compound, space group, case, functional, remark, E_f [eV]
hexagonal InYS₂, "P6₃/mmc, no. 194", "point defect Va_S⁰, S-rich growth conditions", r²SCAN+rVV10, -, 4.15
CsMgInAs2, C2/m, "neutral Cs vacancy, 30-atom cell, from the pure elements", LDA, doubtful: it includes the strain energy of another functional's geometry, 2.68
tetragonal Cd₂AgTlSe₄, "I4̄2m, no. 121", "point defect Va_Tl⁰, Tl-rich growth conditions", r2SCAN, -, 3.05
tetragonal In₃AgP₂Se₂, "P4̄m2, no. 115", "point defect Va_P⁰, P-rich growth conditions", r²SCAN+rVV10, -, 2.98
rhombohedral NiTeS₂, "R3̄m, no. 166", "point defect Va_S⁰, 28-atom supercell, referenced to the pure elements", PBEsol, doubtful: a reported test of magnetic order or of stability may not show what is said of it, 0.89
tetragonal Al₂CuPt₂MnTi₂, "P4̄m2, no. 115", "point defect Va_Cu⁰, 32-atom supercell, referenced to the pure elements", r²SCAN+SOC, -, -0.08
hexagonal In₂TeSe, "P6̄m2, no. 187", "point defect Va_In⁰, Wyckoff site 2g, x = 0, y = 0, z = 0.08, indium-rich environment", r²SCAN+rVV10, -, 1.97
trigonal W₂Nb, "P3̄m1, no. 164", "point defect Va_W⁰ (next to 3 Nb and 5 W), Nb-rich environment, 36 atoms per supercell", vdW-DF3-opt2, doubtful: it includes the strain energy of another functional's geometry, 4.05
monoclinic In₈Cu₄Ca, "C2/m, no. 12", "point defect Ca_In⁰ (10-fold site), 26-atom supercell, referenced to the pure elements", LDA, doubtful: it includes the strain energy of another functional's geometry, -0.79
Zr10Ga3Bi3, P-62m, "neutral Ga-on-Zr antisite (next to 3 Bi, 2 Ga and 10 Zr), 32-atom cell, from the pure elements", PBEsol, -, 0.63
Hf4FeIr3, I4/mmm, "neutral Ir-on-Hf antisite, 32-atom cell, from the pure elements", r2SCAN, doubtful, 1.71
monoclinic Cd₈Se₇Te, "Pm, no. 6", "point defect Se_Cd⁰ (site 5 of 6), 32-atom supercell, referenced to the pure elements", r2SCAN, -, 3.14
NaCl-type CeO, -, "point defect Hᵢ⁰, Ce-rich environment, 32 atoms per supercell", HSE06, doubtful: it includes the strain energy of another functional's geometry, 0.46
orthorhombic CuBaF₄, "Cmc2₁, no. 36", "point defect Va_Ba⁰, Ba-rich growth conditions", r2SCAN, -, 10.08
trigonal Mg₂K₂Si₂O₇, "P3̄1m, no. 162", "point defect Va_Mg⁰, 39-atom supercell, referenced to the pure elements", HSE06, doubtful: it includes the strain energy of another functional's geometry, 10.73
Cs2Ag2HfSe4, C222, "neutral Hf vacancy, 36-atom cell, from the pure elements", r²SCAN-L, doubtful: it includes the strain energy of another functional's geometry, 6.69
Sc3Cu2Zn, P-3m1, "neutral Zn vacancy, 36-atom cell, from the pure elements", vdW-DF2, doubtful: it includes the strain energy of another functional's geometry, 1.30
tetragonal FeHfScMg, "P4mm, no. 99", "point defect Hfᵢ⁰, 32-atom supercell, referenced to the pure elements", HSE06, doubtful: it includes the strain energy of another functional's geometry, 3.19
Ba5Ta4O15, P-3m1, "neutral Ba vacancy, site 2d at 1/3 2/3 0.21, Ba-rich", r2SCAN, -, 9.78
tetragonal Al₄Y₅La, "P4/mmm, no. 123", "point defect Va_Al⁰ (site 1 of 2), 40-atom supercell, referenced to the pure elements", HSE06, doubtful: it includes the strain energy of another functional's geometry, 1.30
rhombohedral PbGe₂Br₆, "R3̄m, no. 166", "point defect Ge_Pb⁰, 36-atom supercell, referenced to the pure elements", HSE06, doubtful: it includes the strain energy of another functional's geometry, 0.95
monoclinic Ni₂Pt₂W, "C2/m, no. 12", "point defect Va_W⁰, 30-atom supercell, referenced to the pure elements", BEEF-vdW, doubtful: it includes the strain energy of another functional's geometry, 2.48
MoAlB MAB phase, Cmcm, "neutral Al vacancy, Al-rich", r2SCAN, -, 1.28
triclinic Ru₇Ba₂O₁₈, "P1̄, no. 2", "point defect Va_Ba⁰, Ba-rich growth conditions", r2SCAN, -, 8.35
Ta2Nb2VN5, P-6m2, "neutral Nb vacancy, 40-atom cell, from the pure elements", PET-OMAD-S (machine-learned potential), -, 2.95
monoclinic AgPS₃, "C2/m, no. 12", "point defect Va_S⁰, Wyckoff 4i, x = 0.32, y = 0, z = 0.95, sulfur-rich growth", r2SCAN, -, 0.88
trigonal SiSn, "P3m1, no. 156", "point defect Va_Si⁰ (site 1 of 4), Sn-rich environment, 32 atoms per supercell", MACE-MPA-0 (machine-learned potential), -, 1.21
Hf2Zn, I4/mmm, "neutral Zn vacancy, Zn-rich", r2SCAN, -, 1.66
Sc3Zr3MnSb2, P-62m, "neutral Mn-on-Zr antisite, 27-atom cell, from the pure elements", r2SCAN, -, 0.10
monoclinic SnGe, "P2₁, no. 4", "point defect Va_Sn⁰ (site 3 of 3), Sn-rich environment, 24 atoms per supercell", HSE06, doubtful: it includes the strain energy of another functional's geometry, 2.28
Si₂Te, -, "point defect Si_Te⁰ in a sheet, Si-rich environment, 24 atoms per supercell", r2SCAN, -, 1.45
tetragonal ZrSiS, "P4/nmm, no. 129", "point defect Va_Zr⁰, Zr-rich growth conditions", r2SCAN, -, 4.46